Computed values

We ran r²SCAN on Tb3NS3 (space group Pnma) (T = 300 K) and found that its median heat-carrier speed in the least thermally conductive direction is 1.7 km s⁻¹ and its κ-weighted median phonon lifetime for transport along the least conductive direction is 20 ps.
We ran r2SCAN + SOC on holes in 2H-molybdenum sulfoselenide (space group P6_3mc) (remark: The undoped crystal's own electrons and holes change the coefficient by 10 μV/K or more up to 10¹⁸ per cm³ at 900 K, and the second set's often at heavier doping and lower temperature too. Those values hang on the gap, and on giving electrons and holes the same relaxation time. r2SCAN usually makes a gap too narrow. HSE06 gives these bands a gap of 1.35 eV) and found that its absolute Seebeck coefficient S(T = 300 K) at doping level N = 1e+18 cm⁻³ is 467 μV/K, its absolute Seebeck coefficient S(T = 300 K) at doping level N = 1e+19 cm⁻³ is 272 μV/K, its absolute Seebeck coefficient S(T = 300 K) at doping level N = 1e+20 cm⁻³ is 110 μV/K and its absolute Seebeck coefficient S(T = 300 K) at doping level N = 1e+21 cm⁻³ is 27 μV/K.
We ran SCAN+rVV10 on brownmillerite Sr2In2O5 ((100)-plane biaxial strain: -1.2%) and found that its calculated band gap is 1.30 eV.
When the GaAs–Al0.875Ga0.125As0.3125P0.6875 heterointerface (substrate: GaAs(001)) is calculated with HSE06 + SOC, the electron barrier from GaAs into Al0.875Ga0.125As0.3125P0.6875 is -0.155 eV, the hole barrier from GaAs into Al0.875Ga0.125As0.3125P0.6875 is 0.721 eV, the calculated bandgap of GaAs is 1.30 eV and the calculated bandgap of Al0.875Ga0.125As0.3125P0.6875 is 1.87 eV.
We ran r²SCAN on silver aluminium oxide (space group P31m) and found that its crystallographic density Dx is 4.63 g/cc, its formation energy ΔEcp relative to the most competing phases is 151 meV atom⁻¹ and its E_coh is 5.07 eV/atom.
We ran AM05 on CsKIn2Pb2 (space group P4mm) and found that its volume is 38.1 Å³ per atom.
When MgIr2O6 (space group P42/mnm) is calculated with r²SCAN (remark: The state that began with all its spins parallel has lost its moments, and lies 11 meV per spin above this order in r2SCAN, which is far less than parallel spins do in the model. So its spins don't follow the model, and none of these values can be relied on), the mean atomic spin moment of iridium including its induced spin density is 0.73 Bohr magnetons.
We ran r2SCAN + SOC on holes in BiSe2 (space group C2/m) (remark: The undoped crystal's own electrons and holes change the coefficient by 10 μV/K or more up to 10¹⁹ per cm³ at 600 K and up to 10²⁰ at 900 K, and the second set's often at heavier doping and lower temperature too. Those values, of which some even have their sign reversed, hang on the gap, and on giving electrons and holes the same relaxation time. r2SCAN usually makes a gap too narrow. HSE06 gives these bands a gap of 0.45 eV) and found that its absolute Seebeck coefficient S(T = 300 K) at doping level N = 1e+18 cm⁻³ is 518 μV/K, its absolute Seebeck coefficient S(T = 300 K) at doping level N = 1e+19 cm⁻³ is 336 μV/K, its absolute Seebeck coefficient S(T = 300 K) at doping level N = 1e+20 cm⁻³ is 181 μV/K and its absolute Seebeck coefficient S(T = 300 K) at doping level N = 1e+21 cm⁻³ is 50 μV/K.
We ran r2SCAN+rVV10 on BaYAgTe2S (space group Cmcm) (T = 300 K) and found that its κL is 1.9 W/m-K, its lattice thermal conductivity κ_pure of isotopically pure material is 1.9 W/m-K, its phonon thermal conductivity κph in grains of size 100 nm is 1.4 W/m-K, its phonon thermal diffusivity Dph is 1.4 mm²/s, its heat capacity at constant volume (Cv) is 1.38 MJ/(m³ K) and its specific-heat-weighted anharmonic phonon linewidth in percent of frequency is 2.6.
We ran AM05 on PdCu2Sn2 (space group P-6m2) and found that its volume is 17.6 Å³ per atom.
When a pair made of a Ta-on-Zr substitution and a La-on-Zr substitution in m-zirconium(IV) oxide is calculated with r²SCAN, the binding energy (positive = bound) for La_Zr (q = 0) + Ta_Zr (q = +1) → (La_Zr-Ta_Zr) (q = +1) is 0.08 eV, the binding energy (positive = bound) for La_Zr (q = -1) + Ta_Zr (q = +1) → (La_Zr-Ta_Zr) (q = 0) is 0.28 eV and the binding energy (positive = bound) for La_Zr (q = -1) + Ta_Zr (q = 0) → (La_Zr-Ta_Zr) (q = -1) is 0.15 eV.
We ran r²SCAN on Ca2NiPt4Ge3 (space group P-4m2) and found that its hyperbolic spectral bandwidth Δ(ħω) is 0.00 eV and its interband ε2 averaged over 800–2500 nm is 33.